| Crystal | Symmetry | Method | Result |
|---|---|---|---|
| SSe2TeZn4 | Pmm2 | DFT (PBEsol) | unit-cell volume 182.2 Å³; number of atoms in the cell 8; volume per atom 22.77 Å³ |
| NbMo3W2CN5 | Pm | PET-MAD-S 1.6 (machine-learned potential) | unit-cell volume 123.7 Å³; number of atoms in the cell 12 |